r2SCAN+U gives CrRh3O6 (P21/c) a volume of the conventional unit cell of 406.0 Å³, a number of formula units Z of 4 and a volume per atom of 10.15 Å³.
r2SCAN gives PdAlO₂ (P6₃/mmc, No. 194) a volume of the conventional unit cell of 82.89 Å³ and a number of atoms in the cell of 8.
r2SCAN+rVV10 predicts that NbRu₅CoAl₅ (I4̄m2, No. 119) has a volume of the conventional unit cell (Z = 2) of 320.2 Å³ and a volume per atom of 13.34 Å³.
r2SCAN predicts that double perovskite Sr₂InTaO₆ has a volume of the conventional unit cell (Z = 2) of 268.4 Å³ and a volume per atom of 13.42 Å³.
r2SCAN gives Li₄AgAu₃Te₄ (C2/m, No. 12) (remark: doubtful: it relaxed to a cell whose proportions differ from the given one's by over 8%) a volume of the conventional unit cell (Z = 2) of 644.9 Å³.
r2SCAN predicts that PtAuAg₂ (P6̄m2, No. 187) has a volume of the conventional unit cell (Z = 1) of 66.85 Å³.
r2SCAN gives SnGe₃ (P3m1, No. 156) a volume of the conventional unit cell of 103.2 Å³, a number of formula units Z of 1 and a volume per atom of 25.81 Å³.
SCAN gives PbSi₃ (R3m, No. 160) a volume of the conventional unit cell (hexagonal axes) of 289.1 Å³ and a number of atoms in the cell of 12.
r2SCAN gives Sr₂VS₄ (I4/mmm, No. 139) a volume of the conventional unit cell (14 atoms) of 318.6 Å³.
CHGNet 0.3.0 (machine-learned potential) predicts that Hf₂NiCu (Amm2, No. 38) (remark: doubtful: it relaxed to a cell whose proportions differ from the given one's by over 8%) has a volume of the conventional unit cell (Z = 2) of 132.8 Å³.
r2SCAN predicts that Ni₄Ga₃Ge (P4/mmm, No. 123) has a volume of the conventional unit cell (8 atoms) of 96.54 Å³.
r2SCAN+U+rVV10 predicts that CeFeCl₆ (C2/m, No. 12) has a volume of the conventional unit cell (Z = 2) of 413.4 Å³.
r2SCAN predicts that FeCo (Cm, No. 8) has a volume of the conventional unit cell (12 atoms) of 136.7 Å³.
MACE-MPA-0 (machine-learned potential) gives ReNiGe (F4̄3m, No. 216) a volume of the conventional unit cell (Z = 4) of 179.8 Å³.
PET-MAD-S 1.6 (machine-learned potential) predicts that K₆NbVSe₈ (R3, No. 146) has a volume of the conventional unit cell (hexagonal axes) of 1530 Å³, a number of formula units Z of 3 and a volume per atom of 31.88 Å³.
BEEF-vdW predicts that HgZn₃S₃Te (P3m1, No. 156) has a volume of the conventional unit cell of 197.1 Å³ and a number of formula units Z of 1.
PBEsol gives Ti₃Pt₄ (I4/mmm, No. 139) a volume of the conventional unit cell of 217.8 Å³, a number of formula units Z of 2 and a volume per atom of 15.56 Å³.
PBE predicts that DyNiGa3 (Cmcm) has a volume of the conventional unit cell (20 atoms) of 352.2 Å³.
MACE-MPA-0 (machine-learned potential) predicts that MgCdZn₂O₄ (I4/mmm, No. 139) has a volume of the conventional unit cell of 355.0 Å³ and a number of formula units Z of 4.
r2SCAN gives HfTaNiSi₂ (C2/m, No. 12) a volume of the conventional unit cell of 293.2 Å³ and a number of formula units Z of 4.
r2SCAN predicts that CaSc2O4 (Fd-3m) has a volume of the conventional unit cell (56 atoms) of 745.4 Å³.
r2SCAN+D4 predicts that HgSbAs (R3m) has a volume of the conventional unit cell (hexagonal axes) of 269.1 Å³ and a number of formula units Z of 3.
HSE06+D3 predicts that orthorhombic GeSe has a volume of the conventional unit cell (8 atoms) of 185.9 Å³ and a volume per atom of 23.24 Å³.
MACE-MPA-0 (machine-learned potential) gives W₄Mo₃ (R3m, No. 160) a volume of the conventional unit cell (hexagonal axes, Z = 3) of 333.6 Å³.